DFT results

When BiCa3H3Sb2Zn3 in No. 146 is calculated with DFT-LDA, the cell volume (hexagonal axes) is 671.4 Å³, the number of atoms in the cell is 36 and the volume per atom is 18.65 Å³.
When Bi3InSTe5 in No. 8 is calculated with BEEF-vdW, the cell volume is 744.2 Å³, the number of atoms in the cell is 20 and the volume per atom is 37.21 Å³.
We ran HSE on S3SbY4 in No. 139 and found that its cell volume is 371.6 Å³ and its number of formula units Z is 2.
When Br6IrZn in No. 148 is calculated with SevenNet-l3i5 (machine-learned potential), the cell volume (hexagonal axes, 24 atoms) is 625.8 Å³ and the volume per atom is 26.08 Å³.
When MoO4Ta in No. 109 is calculated with r²SCAN, the cell volume is 273.7 Å³, the number of formula units Z is 4 and the volume per atom is 11.40 Å³.
When Li7AgO4 in P-43m is calculated with MS-PBEl, the cell volume (Z = 1) is 112.3 Å³.
When LaBiIn2O6 in P-3m1 is calculated with MACE-MPA-0 (machine-learned potential), the cell volume (Z = 1) is 158.8 Å³.
When As3Ga3InP in No. 160 is calculated with PET-MAD-S 1.6+D3(BJ) (machine-learned potential), the cell volume (hexagonal axes, 24 atoms) is 556.1 Å³.
We ran r²SCAN on Ge3Ni5Sr in No. 63 and found that its cell volume is 538.6 Å³ and its number of atoms in the cell is 36.
When Al5AsSe4 in No. 71 is calculated with r2SCAN-L, the cell volume is 392.1 Å³ and the number of formula units Z is 2.
We ran MACE-MPA-0+D3(BJ) (machine-learned potential) on Al4InN5 in No. 12 and found that its cell volume is 181.6 Å³ and its number of atoms in the cell is 20.
We ran r²SCAN on C4ScTa4 in No. 87 and found that its cell volume (18 atoms) is 225.5 Å³.